Within r2SCAN+D3(BJ), 1T-TaS2 (No. 164) (biaxial ε∥ = -1.2%, (0001) plane) is found to have an out-of-plane strain ε⊥ for the (0001) orientation of 0.518 %.

delafossite ScCuO2 (No. 166) (biaxial ε∥ = +3%, (0001) plane) was studied in HSE06, where its out-of-plane strain ε⊥ for the (0001) orientation equals -1.502 %.

Ge3Si2 (No. 166) (biaxial ε∥ = +1.5%, (0001) plane) was studied in r²SCAN, where its out-of-plane strain ε⊥ for the (0001) orientation equals -0.508 %.

Within r²SCAN, In3AlSb2As2 (No. 160) (biaxial ε∥ = +2.4%, (0001) plane) is found to have an out-of-plane strain ε⊥ for the (0001) orientation of -1.301 %.

Within HSE06, Ge3Si7 (No. 160) (biaxial ε∥ = +0.75%, (0001) plane) is found to have an out-of-plane strain ε⊥ for the (0001) orientation of -0.286 %.